| Formula | Space group | Functional | Result |
|---|---|---|---|
| tetragonal Ca$_{2}$Ni$_{3}$As$_{4}$ | P4mm, #99 | r2SCAN | unit cell volume 158.2 Å³; number of atoms in the cell 9 |
| cubic Co$_{2}$MnSn | Fm$\bar{3}$m, #225 | r2SCAN | volume of the conventional unit cell (16 atoms) 210.9 Å³; volume per atom 13.18 Å³ |
| monoclinic Ba$_{4}$PdIn | P2$_{1}$/m, #11 | r2SCAN | unit-cell volume (Z = 2) 496.7 Å³; volume per atom 41.39 Å³ |
| tetragonal V$_{2}$CoNi$_{2}$Si$_{4}$ | I4mm, #107 | PBEsol | unit cell volume (18 atoms) 236.2 Å³ |
| monoclinic Li$_{3}$AlGa$_{2}$O$_{6}$ | C2/m, #12 | PBE | cell volume V 213.0 Å³; number of formula units Z 2 |
| Sc2ZrNiCu2Ga3 | Ima2 | PBEsol | unit-cell volume 560.2 Å³; number of atoms in the cell 36 |
| monoclinic FeNb$_{4}$V$_{3}$Se$_{20}$ | Pm, #6 | r2SCAN+rVV10 | cell volume 606.8 Å³; number of atoms in the cell 28 |
| tetragonal HfTiSi | I4/mmm, #139 | r2SCAN | volume of the conventional unit cell 204.8 Å³; number of atoms in the cell 12; volume per atom 17.07 Å³ |
| orthorhombic La$_{4}$Au$_{3}$Pb | Pmm2, #25 | PET-OMat-S (machine-learned potential) | cell volume 236.6 Å³; number of formula units Z 1; volume per atom 29.57 Å³ |
| K2AsPH2 | P1 | PET-MAD-S 1.6 (machine-learned potential) | conventional cell volume (Z = 1) 160.3 Å³ |
| Tl2SrS2 | R-3m | optB86b-vdW | cell volume (hexagonal axes) 439.1 Å³; number of formula units Z 3 |
| C20H40Cl2CoN8O6 | P-1 | r2SCAN+rVV10 | volume of the unit cell (77 atoms) 696.9 Å³; volume per atom 9.050 Å³ |
| hexagonal CdSe | - | PBE+D3(BJ) | cell volume 114.6 Å³; number of formula units Z 2; volume per atom 28.66 Å³ |
| rhombohedral Hf$_{3}$Si$_{3}$N$_{8}$ | R3, #146 | PET-OMAD-S (machine-learned potential) | cell volume V (hexagonal axes, 42 atoms) 485.5 Å³ |
| rhombohedral Pt$_{2}$NiCu$_{5}$ | R3m, #160 | r2SCAN | volume of the conventional unit cell (hexagonal axes, 24 atoms) 303.2 Å³; volume per atom 12.63 Å³ |
| AgWP2S6 | P2/c | r2SCAN+rVV10 | unit-cell volume (20 atoms) 397.9 Å³ |